Pt$_{2}$Al$_{3}$ (P$\bar{3}$m1) by PBEsol → density of states within about 0.2 eV of the Fermi level 0.173 states/eV per atom, Drude plasma energy (mean over directions) 5.451 eV, Drude plasma energy (in the basal plane) 5.941 eV, Drude plasma energy (along c) 4.307 eV, resistivity times mean free path, ρλ (mean over directions) 16.97 10⁻¹⁶ Ω m², resistivity times mean free path, ρλ (in the basal plane) 14.28 10⁻¹⁶ Ω m²
Li$_{2}$MgPb (Fm$\bar{3}$m) by LDA → density of states within about 0.2 eV of the Fermi level 0.239 states/eV per atom, mean Fermi velocity 8.672 10⁵ m/s, shear modulus (Hill average) 21.70 GPa, Young's modulus (Hill average) 54.05 GPa, elastic constant C11 45.29 GPa, elastic constant C12 30.38 GPa
MgAgBi (F$\bar{4}$3m) by r²SCAN → density of states within about 0.2 eV of the Fermi level 0.179 states/eV per atom, mean Fermi velocity 8.270 10⁵ m/s
niobium monoselenide (Pm$\bar{3}$m) by MS2 → density of states within about 0.2 eV of the Fermi level 0.557 states/eV per atom
NbWMo$_{2}$ (Fm$\bar{3}$m) by PBEsol → density of states within about 0.2 eV of the Fermi level 0.477 states/eV per atom, mean Fermi velocity 7.301 10⁵ m/s, shear modulus (Hill average) 120.3 GPa, Young's modulus (Hill average) 314.0 GPa, elastic constant C11 480.2 GPa, elastic constant C12 162.0 GPa
Si, sheet, two layers, parallel, Si over Si by LDA → density of states within about 0.2 eV of the Fermi level 0.311 states/eV per atom, binding energy of the two layers 1.147 J/m²
gamma-ZrH (P42/mmc), +1.5% shear strain between [001] and [100] by PBEsol → density of states within about 0.2 eV of the Fermi level 0.549 states/eV per atom, mean Fermi velocity 3.157 10⁵ m/s, Drude plasma energy (mean over directions) 4.086 eV, resistivity times mean free path, ρλ (mean over directions) 12.51 10⁻¹⁶ Ω m², energy relative to the unstrained cell 0.357 meV/atom, shear stress 0.641 GPa
TiSiN (I4$_{1}$md) by PW91 → density of states within about 0.2 eV of the Fermi level 0.767 states/eV per atom